First-principles data

Sr2YPd4Ge3 (P-4m2) by DFT (r2SCAN) -> DOS at the Fermi level 0.44 per eV per atom
SrCuSi2 (Pnma) by DFT (r2SCAN) -> DOS at the Fermi level 0.30 per eV per atom
Au1 Ga1 Sc1 (No. 62) by DFT (r2SCAN) -> DOS at the Fermi level 0.38 per eV per atom
Ge1 Pd4 Y1 (No. 51) by DFT (r2SCAN) -> DOS at the Fermi level 0.29 per eV per atom